According to r2SCAN meta-GGA, Ir2AuSn4 (R-3m) has a Sn 5p orbital occupancy per atom of 2.5 and a Sn 5p-band center vs. E$_{F}$ (occupied states) of -3.75 eV.